DFT results

Sc2Ta2Fe3Ge [Pn-3m, #224] (element: Ge) was studied in a learned potential, harmonic, at constant volume, on a structure that the potential relaxed and DFT didn't, where its harmonic phonon heat capacity at 298 K calculated with a machine-learned potential equals 186.4 J/(mol K). Pd3B [Pnma] was studied in a learned potential, harmonic, at constant volume, without any electrons' part, on a structure that the potential relaxed and DFT didn't, where its harmonic phonon heat capacity at 298 K calculated with a machine-learned potential equals 89.2 J/(mol K).